Computed values

| compound | space group | theory | density of electronic states g(E) within roughly 0.2 eV on either side of the Fermi level [states/eV per atom] |
|---|---|---|---|
| Ti3MoCN3 | No. 160 | HSE06 | 0.294 |